DFT results

Formula  Space group  Functional  Result
Ba3CaMg8  R3m  r2SCAN meta-GGA  5d-projected local density of states at the Fermi level per eV per barium atom 1.69; 3d-projected local density of states at the Fermi level per eV per calcium atom 1.00
Ca3Au2Sn4  C2/m  r2SCAN meta-GGA  3d-projected local density of states at the Fermi level per eV per calcium atom 0.32; 5d-projected local density of states at the Fermi level per eV per gold atom 0.065; 5s-projected local density of states at the Fermi level per eV per tin atom 0.080; 5p-projected local density of states at the Fermi level per eV per tin atom 0.34
SrPd3P  Cm  r2SCAN meta-GGA  4d-projected local density of states at the Fermi level per eV per strontium atom 0.19; 4d-projected local density of states at the Fermi level per eV per palladium atom 0.21; 3p-projected local density of states at the Fermi level per eV per phosphorus atom 0.37
SrZnGe3  I4mm  r2SCAN meta-GGA  4d-projected local density of states at the Fermi level per eV per strontium atom 0.17; 3d-projected local density of states at the Fermi level per eV per zinc atom 0.015; 4s-projected local density of states at the Fermi level per eV per germanium atom 0.057; 4p-projected local density of states at the Fermi level per eV per germanium atom 0.34
Heusler GdAu2In  -  r2SCAN meta-GGA  5d-projected local density of states at the Fermi level per eV per gadolinium atom 0.68; 4f-projected local density of states at the Fermi level per eV per gadolinium atom 0.035; 5d-projected local density of states at the Fermi level per eV per gold atom 0.086; 5s-projected local density of states at the Fermi level per eV per indium atom 0.030; 5p-projected local density of states at the Fermi level per eV per indium atom 0.51
NiCu4Al5  C2/m  r2SCAN meta-GGA  3d-projected local density of states at the Fermi level per eV per nickel atom 0.32; 3d-projected local density of states at the Fermi level per eV per copper atom 0.073; 3p-projected local density of states at the Fermi level per eV per aluminum atom 0.24
Y2RhSn4  Amm2  r2SCAN meta-GGA  4d-projected local density of states at the Fermi level per eV per yttrium atom 0.57; 4d-projected local density of states at the Fermi level per eV per rhodium atom 0.53; 5s-projected local density of states at the Fermi level per eV per tin atom 0.057; 5p-projected local density of states at the Fermi level per eV per tin atom 0.31
Y2MgRh4Ga3  P-4m2  r2SCAN meta-GGA  4d-projected local density of states at the Fermi level per eV per yttrium atom 0.57; 4d-projected local density of states at the Fermi level per eV per rhodium atom 0.34; 4s-projected local density of states at the Fermi level per eV per gallium atom 0.053; 4p-projected local density of states at the Fermi level per eV per gallium atom 0.43